Calculated properties

r2SCAN+rVV10 run on orthorhombic SnBiAgSe₄ (Imma, No. 74) finished: B_0 = 56 GPa
r²SCAN run on trigonal RhGe₄ (P3₁21, No. 152) finished: B_0 = 109 GPa
PET-MAD-S 1.6 (machine-learned potential) run on trigonal CdPb₂S₂Se (P3m1, No. 156) finished: B_0 = 60 GPa
PET-OMat-S (machine-learned potential) run on tetragonal AuZrMg (P4/nmm, No. 129) finished: B_0 = 65 GPa
PET-OMat-S (machine-learned potential) run on monoclinic zinc metastannate (C2/m, No. 12) finished: B_0 = 122 GPa
GGA-PBEsol run on Sc2Te (P63mc) finished: B_0 = 60 GPa
r²SCAN run on chalcopyrite TlCuS2 (I-42d) finished: B_0 = 64 GPa
r²SCAN run on Zr3ON (R-3) finished: B_0 = 194 GPa